- CaVF₄ (space group I4₁md, tetragonal), calculated at 300 K: r²SCAN+U a-axis lattice thermal conductivity 5.0 W/mK, lattice thermal conductivity along the b axis 5.0 W/mK, κL along c 7.2 W/mK
- Mg2Y2Au2AgZn (space group P-4m2): DFT-PBEsol lowest zone-center optical phonon frequency (negative if imaginary) 31.47 cm^-1, phonon-induced electrical resistivity parallel to the basal plane at room temperature 27.39 μΩ-cm, c-axis resistivity due to electron-phonon scattering at room temperature 27.20 μΩ-cm, λe-ph 0.592, electron mean free path λ (300 K) 4.689 nm